Simulation summary

Fr2AgBiF6 (Fm-3m) / DFT-r2SCAN / electron effective mass m* 0.80 m_e
cubic SiBr₄ (I4̄3m), external pressure of 1 GPa / PBEsol+D3(BJ) / electron effective mass m* 1.26 m_e
Rb3NaNp3S8 (R-3m) / r²SCAN+rVV10 / electron effective mass m* 6.10 m_e
BaSrO2 (R-3m) / HSE06 with spin-orbit coupling where it matters, over all directions / electron effective mass m* 0.52 m_e
orthorhombic Ga₂Te₂S (Imm2) / r²SCAN+rVV10 / electron effective mass m* 0.33 m_e
triclinic C₇H₆O₄N₃S₂Cl (P1) / r²SCAN+rVV10 / electron effective mass m* 6.30 m_e
orthorhombic Ca₂Ga₂O₅ (Ima2), biaxial ε∥ = +1%, (001) plane / DFT-r2SCAN / electron effective mass m* 0.32 m_e
monoclinic Tl₂HgPdCl₆ (C2/m) / r²SCAN+rVV10 / electron effective mass m* 1.70 m_e
monoclinic MnFe(PO₄)₂ (P2₁/m) / r²SCAN+U / electron effective mass m* 2.00 m_e
rhombohedral InAl₄As₄Sb (R3m) / DFT (LDA) / electron effective mass m* 0.08 m_e
rhombohedral Bi₂S₂Se (R3̄m) / LDA (VWN) / electron effective mass m* 0.17 m_e
monoclinic Ba₈V₇O₂₂ (C2/m) / r²SCAN+U / electron effective mass m* 9.10 m_e
tetragonal Sr₄PbSe₅ (I4/m) / r²SCAN+rVV10 / electron effective mass m* 0.26 m_e
monoclinic CH₃Cl (P2₁/c), external pressure of 4 GPa / rVV10 / electron effective mass m* 1.32 m_e
Rb2NaInP2 (Ibam) / r²SCAN+rVV10 / electron effective mass m* 0.20 m_e
LiGa(SO4)2 (C2/m) / DFT-r2SCAN / electron effective mass m* 0.76 m_e
CsBiCr2O8 (P-3) / DFT-r2SCAN / electron effective mass m* 2.90 m_e
orthorhombic Mg₃Se₂Te (Imm2) / PBEsol+U / electron effective mass m* 0.18 m_e
rhombohedral BaZrO₃ (R3̄) / TM / electron effective mass m* 0.53 m_e
tetragonal Cs₂PtF₄Cl₂ (I4/mmm) / MGGAC / electron effective mass m* 0.99 m_e
triclinic Li₆AsS₅At (P1) / DFT-r2SCAN / electron effective mass m* 0.36 m_e
monoclinic K₂Ti₈O₁₇ (C2/m) / DFT-r2SCAN / electron effective mass m* 9.50 m_e
monoclinic Pt₃TeO₂Se₃ (Cm) / r²SCAN+rVV10 / electron effective mass m* 0.58 m_e
rhombohedral CaIn₂PbCl₆ (R3) / DFT-PBEsol / electron effective mass m* 1.54 m_e
tetragonal Li₂HfTiPt₂Ga₂ (P4̄m2) / DFT-r2SCAN / electron effective mass m* 1.50 m_e
MgAg2F8 (I422) / DFT (LDA) (remark: doubtful) / electron effective mass m* 1.67 m_e
rhombohedral BaGe₂I₆ (R3̄m) / r²SCAN+rVV10 / electron effective mass m* 0.35 m_e
monoclinic Ca₄MgZnP₂As₂ (Cm) / LDA+U / electron effective mass m* 0.33 m_e
monoclinic SrZrAs₂O₈ (C2/m) / optB88-vdW (remark: doubtful) / electron effective mass m* 0.99 m_e
monoclinic Cs₂RbRuO₄ (C2) / DFT-r2SCAN / electron effective mass m* 6.10 m_e
monoclinic Y₂GeRuO₈ (C2) / DFT-r2SCAN / electron effective mass m* 3.70 m_e
cubic K₂HgTe (Fm3̄m) / DFT-PBEsol / electron effective mass m* 0.32 m_e